tetragonal Sn2CuIn in P4/mmm
functional: r2SCAN
remark: without LO-TO splitting
highest phonon wavenumber at q = 0 (without LO–TO splitting): 135 1/cm

tetragonal BaPd2As2 in I4/mmm
functional: r2SCAN
remark: without LO-TO splitting
highest phonon wavenumber at q = 0 (without LO–TO splitting): 193 1/cm

KTlSeS in Ima2, +1.5% uniaxial strain along [010]
functional: PBEsol
remark: without LO-TO splitting
highest phonon wavenumber at q = 0 (without LO–TO splitting): 268 1/cm

trigonal GeSi2 in P-3m1, at p = 0.5 GPa
functional: r2SCAN
remark: without LO-TO splitting
highest phonon wavenumber at q = 0 (without LO–TO splitting): 499 1/cm

D0a NbNi3, ε_[010] = -2%, uniaxial
functional: PET-OMAD-S (machine-learned potential)
remark: without LO-TO splitting
highest phonon wavenumber at q = 0 (without LO–TO splitting): 278 1/cm

monoclinic Sb3AlNAs3 in Cm, using the In3AlNAs3 cell parameters
functional: r2SCAN
remark: without LO-TO splitting
highest phonon wavenumber at q = 0 (without LO–TO splitting): 692 1/cm

rhombohedral LaAg3S3 in R-3
functional: r2SCAN
remark: without LO-TO splitting
highest phonon wavenumber at q = 0 (without LO–TO splitting): 288 1/cm

monoclinic Li2Tl2STe3 in C2, -1% isotropic strain within the (001) plane
functional: r2SCAN
remark: without LO-TO splitting
highest phonon wavenumber at q = 0 (without LO–TO splitting): 380 1/cm